Mn7V5O16 in P2_1/c, no. 14 was studied in r2SCAN+U shifted to the HSE06 gap, where its refractive index at long wavelengths equals 2.30, its electronic permittivity equals 5.30, its refractive index at 589 nm equals 2.59, its birefringence at long wavelengths equals 0.221, its birefringence at 589 nm equals 0.292 and its onset of direct absorption at 1 per μm equals 1.76 eV. CsRb2Pb2F7 in C2/m, no. 12 was studied in r2SCAN shifted to the HSE06 gap, where its refractive index at long wavelengths equals 1.61, its electronic permittivity equals 2.60, its refractive index at 589 nm equals 1.64, its birefringence at long wavelengths equals 0.007, its birefringence at 589 nm equals 0.006 and its Abbe number equals 30. Within r2SCAN shifted to the HSE06 gap, Cs3TaF8 in P6_3mc, no. 186 is found to have a refractive index at long wavelengths of 1.52, an electronic permittivity of 2.30, a refractive index at 589 nm of 1.53, a birefringence at long wavelengths of 0.007, a birefringence at 589 nm of 0.007 and a Abbe number of 79. ordered Cs0.5K0.5Po in P-6m2, no. 187 was studied in r2SCAN+rVV10 shifted to the HSE06 gap, where its refractive index at long wavelengths equals 2.26, its electronic permittivity equals 5.09, its refractive index at 589 nm equals 2.58, its birefringence at long wavelengths equals 0.763, its birefringence at 589 nm equals 1.416 and its onset of direct absorption at 1 per μm equals 1.77 eV. Within r2SCAN shifted to the HSE06 gap, RbNa2VO4 in I-42m, no. 121 is found to have a refractive index at long wavelengths of 1.73, an electronic permittivity of 3.00, a refractive index at 589 nm of 1.77, a birefringence at long wavelengths of 0.000, a birefringence at 589 nm of 0.000 and a Abbe number of 32. Within r2SCAN+rVV10 shifted to the HSE06 gap, CsRbSiOSeS in C2/m, no. 12 is found to have a refractive index at long wavelengths of 1.82, an electronic permittivity of 3.32, a refractive index at 589 nm of 1.87, a birefringence at long wavelengths of 0.173, a birefringence at 589 nm of 0.200 and a Abbe number of 25. CeOI2 in R3m, no. 160 was studied in r2SCAN+rVV10 shifted to the HSE06 gap, where its refractive index at long wavelengths equals 3.13, its electronic permittivity equals 9.83, its refractive index at 589 nm equals 2.67, its birefringence at long wavelengths equals 0.224, its birefringence at 589 nm equals 0.629 and its onset of direct absorption at 1 per μm equals 0.98 eV. Within r2SCAN shifted to the HSE06 gap, LiLaPH in P4/nmm, no. 129 is found to have a refractive index at long wavelengths of 3.18, an electronic permittivity of 10.1, a refractive index at 589 nm of 4.14, a birefringence at long wavelengths of 0.009, a birefringence at 589 nm of 0.800 and an onset of direct absorption at 1 per μm of 1.17 eV. C2H2O4Pb in P2_12_12_1, no. 19 was studied in r2SCAN shifted to the HSE06 gap + spin-orbit coupling, where its refractive index at long wavelengths equals 1.85, its electronic permittivity equals 3.42, its refractive index at 589 nm equals 1.89, its birefringence at long wavelengths equals 0.046, its birefringence at 589 nm equals 0.052 and its Abbe number equals 30. ordered InAs0.5P0.5 in I-42d, no. 122 was studied in r2SCAN+rVV10 shifted to the HSE06 gap, where its refractive index at long wavelengths equals 3.21, its electronic permittivity equals 10.3, its refractive index at 589 nm equals 3.60, its birefringence at long wavelengths equals 0.001, its birefringence at 589 nm equals 0.000 and its onset of direct absorption at 1 per μm equals 0.97 eV. Within r2SCAN shifted to the HSE06 gap, Na3HoSi2O7 in P63/m is found to have a refractive index at long wavelengths of 1.58, an electronic permittivity of 2.51, a refractive index at 589 nm of 1.60, a birefringence at long wavelengths of 0.003, a birefringence at 589 nm of 0.004 and a Abbe number of 60. CaNd2S2F4 in I4/mmm was studied in r2SCAN shifted to the HSE06 gap, where its refractive index at long wavelengths equals 2.10, its electronic permittivity equals 4.43, its refractive index at 589 nm equals 2.18, its birefringence at long wavelengths equals 0.146, its birefringence at 589 nm equals 0.186 and its onset of direct absorption at 1 per μm equals 3.12 eV. Cs2TcIBr5 in I4mm, no. 107 was studied in r2SCAN+rVV10 shifted to the HSE06 gap, where its refractive index at long wavelengths equals 2.09, its electronic permittivity equals 4.35, its refractive index at 589 nm equals 2.27, its birefringence at long wavelengths equals 0.075, its birefringence at 589 nm equals 0.143 and its onset of direct absorption at 1 per μm equals 2.55 eV. Within r2SCAN+rVV10 shifted to the HSE06 gap, Na2CaZrSe4 in P2/m, no. 10 is found to have a refractive index at long wavelengths of 2.55, an electronic permittivity of 6.48, a refractive index at 589 nm of 2.82, a birefringence at long wavelengths of 0.235, a birefringence at 589 nm of 0.373 and an onset of direct absorption at 1 per μm of 1.62 eV. C7H15N3O5 in P2_1, no. 4 was studied in r2SCAN+rVV10 shifted to the HSE06 gap, where its refractive index at long wavelengths equals 1.60, its electronic permittivity equals 2.58, its refractive index at 589 nm equals 1.62, its birefringence at long wavelengths equals 0.051, its birefringence at 589 nm equals 0.054 and its Abbe number equals 57. Within r2SCAN+rVV10 shifted to the HSE06 gap, Ba6Bi3As in P21/c is found to have a refractive index at long wavelengths of 2.97, an electronic permittivity of 8.84, a refractive index at 589 nm of 3.75, a birefringence at long wavelengths of 0.096, a birefringence at 589 nm of 0.227 and an onset of direct absorption at 1 per μm of 1.13 eV. When AgInS2 (chalcopyrite, I-42d) is measured, the refractive index is 2.5. AgInS2 in R-3m was studied in r2SCAN shifted to the HSE06 gap, where its refractive index at long wavelengths equals 2.95, its electronic permittivity equals 8.70, its refractive index at 589 nm equals 3.12, its birefringence at long wavelengths equals 0.034, its birefringence at 589 nm equals 0.027 and its onset of direct absorption at 1 per μm equals 0.96 eV. Within r2SCAN+U shifted to the HSE06 gap, RaCoF6 in C2/m, no. 12 is found to have a refractive index at long wavelengths of 1.70, an electronic permittivity of 2.89, a refractive index at 589 nm of 1.74, a birefringence at long wavelengths of 0.024, a birefringence at 589 nm of 0.027 and a Abbe number of 25. Within r2SCAN shifted to the HSE06 gap, LaPdF6 in P-1, no. 2 is found to have a refractive index at long wavelengths of 1.74, an electronic permittivity of 3.01, a refractive index at 589 nm of 1.77, a birefringence at long wavelengths of 0.147, a birefringence at 589 nm of 0.163 and a Abbe number of 22. Within r2SCAN shifted to the HSE06 gap, SmNbO4 in C2/c is found to have a refractive index at long wavelengths of 2.09, an electronic permittivity of 4.37, a refractive index at 589 nm of 2.13, a birefringence at long wavelengths of 0.099, a birefringence at 589 nm of 0.109 and a Abbe number of 36. Within r2SCAN shifted to the HSE06 gap, TbErO2(O2) in Cm, no. 8 is found to have a refractive index at long wavelengths of 1.91, an electronic permittivity of 3.66, a refractive index at 589 nm of 1.94, a birefringence at long wavelengths of 0.143, a birefringence at 589 nm of 0.153 and a Abbe number of 50. Experimentally, Rb2GeF6 (phase not stated) has a refractive index of 1.3961 (at 589 nm, middle principal value). Within r2SCAN shifted to the HSE06 gap, Rb2GeF6 in P-3m1 is found to have a refractive index at long wavelengths of 1.44, an electronic permittivity of 2.07, a refractive index at 589 nm of 1.45, a birefringence at long wavelengths of 0.010, a birefringence at 589 nm of 0.010 and a Abbe number of 110. Within r2SCAN+U shifted to the HSE06 gap, RaCaFe4O8 in P-31m, no. 162 is found to have a refractive index at long wavelengths of 1.99, an electronic permittivity of 3.97, a refractive index at 589 nm of 2.05, a birefringence at long wavelengths of 0.025, a birefringence at 589 nm of 0.033 and a Abbe number of 22. Ca3BiP in Pm-3m, no. 221 was studied in r2SCAN+rVV10 shifted to the HSE06 gap, where its refractive index at long wavelengths equals 3.50, its electronic permittivity equals 12.3, its refractive index at 589 nm equals 3.68, its onset of direct absorption at 1 per μm equals 0.73 eV, its calculated onset above band gap equals 0.11 eV and its onset of direct absorption at 10 per μm equals 1.32 eV. PbMgCdCl6 in P-31c was studied in r2SCAN+rVV10 shifted to the HSE06 gap, where its refractive index at long wavelengths equals 1.89, its electronic permittivity equals 3.58, its refractive index at 589 nm equals 1.94, its birefringence at long wavelengths equals 0.012, its birefringence at 589 nm equals 0.012 and its Abbe number equals 27. Within r2SCAN shifted to the HSE06 gap, BaCeO3 in Imma, no. 74 is found to have a refractive index at long wavelengths of 2.06, an electronic permittivity of 4.24, a refractive index at 589 nm of 2.12, a birefringence at long wavelengths of 0.028, a birefringence at 589 nm of 0.030 and a Abbe number of 25. PbMgSn2Br8 in P2/m, no. 10 was studied in r2SCAN shifted to the HSE06 gap + spin-orbit coupling, where its refractive index at long wavelengths equals 2.24, its electronic permittivity equals 5.02, its refractive index at 589 nm equals 2.41, its birefringence at long wavelengths equals 0.030, its birefringence at 589 nm equals 0.009 and its onset of direct absorption at 1 per μm equals 2.72 eV. C14H10FNOS in P-1, no. 2 was studied in r2SCAN+rVV10 shifted to the HSE06 gap, where its refractive index at long wavelengths equals 1.95, its electronic permittivity equals 3.79, its refractive index at 589 nm equals 2.06, its birefringence at long wavelengths equals 0.732, its birefringence at 589 nm equals 0.934 and its onset of direct absorption at 1 per μm equals 3.36 eV. Within r2SCAN+U shifted to the HSE06 gap, NiTi2O5 in Cmcm is found to have a refractive index at long wavelengths of 2.22, an electronic permittivity of 4.92, a refractive index at 589 nm of 2.31, a birefringence at long wavelengths of 0.114, a birefringence at 589 nm of 0.124 and a Abbe number of 18. Within r2SCAN+rVV10 shifted to the HSE06 gap, AgMgCl4 in P2_1/c, no. 14 is found to have a refractive index at long wavelengths of 2.23, an electronic permittivity of 4.97, a refractive index at 589 nm of 1.68, a birefringence at long wavelengths of 0.302, a birefringence at 589 nm of 0.522 and an onset of direct absorption at 1 per μm of 1.53 eV. C26H26Br2O2P2 in P-1 was studied in r2SCAN+rVV10 shifted to the HSE06 gap, where its refractive index at long wavelengths equals 1.78, its electronic permittivity equals 3.18, its refractive index at 589 nm equals 1.83, its birefringence at long wavelengths equals 0.216, its birefringence at 589 nm equals 0.238 and its Abbe number equals 25. Pb2Cu(AsO4)2 in C2/m was studied in r2SCAN shifted to the HSE06 gap, where its refractive index at long wavelengths equals 1.87, its electronic permittivity equals 3.50, its refractive index at 589 nm equals 1.91, its birefringence at long wavelengths equals 0.057, its birefringence at 589 nm equals 0.077 and its Abbe number equals 32.